Simulation summary

monoclinic Y₂MoO₆(100)/orthorhombic antiperovskite Ba₃GeO(010) heterojunction / r²SCAN+rVV10 with HSE06 band edges / valence offset (film less substrate) -2.84 eV / conduction offset (film less substrate) -0.0940 eV
I-42d CdSiAs2(101) on I-42d AgInS2(101), fit 2 / r²SCAN+rVV10 (remark: this method missed its lab check) / valence offset (film less substrate) 0.10 eV / conduction offset (film less substrate) 0.42 eV
P21/c Bi2O3(010) on Pm-3m LaAlO3(110) / r²SCAN+rVV10 with HSE06 band edges / valence offset (film less substrate) 0.62 eV
Fm-3m CdF2(110) on P21/c Ca3WO6(001) / r²SCAN+rVV10 with HSE06 band edges / valence offset (film less substrate) -2.36 eV / conduction offset (film less substrate) -1.76 eV